Computed values

Ta(110)/Al2O3(11−20) (corundum structure) interface
functional: r²SCAN+rVV10
remark: this method failed a lab check: a work of adhesion's change between two substrates
work of separation: 2.42 J m-2
W_adh (upper limit 2 × metal surface energy): 2.42 J m-2
wetting angle θ: 98.8 degrees